Calculated properties

B1 LaS by DFT-PBE → volume of the conventional unit cell 203.0 Å³, number of atoms in the cell 8
AgBiSn (P-43m) by LAK → volume of the conventional unit cell (Z = 4) 363.9 Å³
AlNbO4 (P21/c) by PW91 → volume of the conventional unit cell 115.5 Å³, number of atoms in the cell 12, volume per atom 9.626 Å³
BaO$_{4}$Sn$_{3}$ (P-62c) by MACE-MPA-0 (machine-learned potential) → volume of the conventional unit cell 321.2 Å³, number of atoms in the cell 16